DFT results

- orthorhombic BaErCuS3 in Cmcm: DFT-HSE06 (remark: 4f levels left out) calculated E_gap 2.00 eV
- trigonal Hf2NbCN2 in P3m1: PET-OMAD-S (machine-learned potential) (remark: without LO-TO splitting) highest phonon wavenumber at q = 0 (without LO–TO splitting) 647 1/cm
- BaHS(BH4) in Cm: r²SCAN+rVV10 enthalpy of formation -0.65 eV/atom
- B2 CoAl: SevenNet-l3i5 (machine-learned potential) cell volume per atom 11.6 Å^3/atom
- trigonal BaMg2P2 in P-3m1: DFT-r2SCAN crystallographic density D_x 3.28 g cm⁻³, crystal binding energy relative to isolated atoms 3.58 eV/atom
- triclinic FeThI5Br in P-1: r²SCAN+U largest local moment 3.60 μB, J_s 0.00 T, energy advantage of parallel spin alignment over the best alternative arrangement -1 meV per magnetic atom
- K4Li2Y3H10 in I4/mmm: DFT-PBE net magnetization 0.00 Bohr magnetons per atom
- monoclinic LiNi4O4F in C2/m: r²SCAN+U calculated direct gap E_g^dir 3.54 eV
- HfMoSi in F-43m, wavelength: 633, thickness: 10: PBE, for the best-conducting or the mean polarisation lowest plasmon energy for the most conductive or the average polarisation 14.94 eV
- hexagonal LaZn4Ga in P-6m2: DFT-PBEsol cell volume per atom 17.8 Å^3/atom
- tetragonal LiTmTe2 in I-42d: r²SCAN+rVV10 cell volume per atom 35.6 Å^3/atom
- cubic HfNi2Ga in Fm-3m: PET-OMAD-S (machine-learned potential) longitudinal acoustic velocity (polycrystalline average) 4.326 km/s, aggregate shear-wave velocity V_S 1.791 km/s, Debye temperature Θ_D from the average sound velocity 253.1 K